HfZr2NbN4 in P2/m; DFT (r2SCAN); interband part of Im ε(ω) at a photon energy of 3 eV: 2.0; interband part of Im ε(ω) at a photon energy of 5 eV: 3.5
W₅V₆Ta in Immm, #71; DFT (r2SCAN); interband part of Im ε(ω) at a photon energy of 3 eV: 21; interband part of Im ε(ω) at a photon energy of 5 eV: 24
ThPt2 in I4/mmm; DFT (r2SCAN); interband part of Im ε(ω) at a photon energy of 3 eV: 27; interband part of Im ε(ω) at a photon energy of 5 eV: 11
AlCo₃Sc₂ in P6₃/mmc, #194; DFT (r2SCAN); interband part of Im ε(ω) at a photon energy of 0.5 eV: 89; interband part of Im ε(ω) at a photon energy of 0.75 eV: 52; interband part of Im ε(ω) at a photon energy of 1 eV: 37; interband part of Im ε(ω) at a photon energy of 1.25 eV: 35; interband part of Im ε(ω) at a photon energy of 1.5 eV: 32; interband part of Im ε(ω) at a photon energy of 2 eV: 20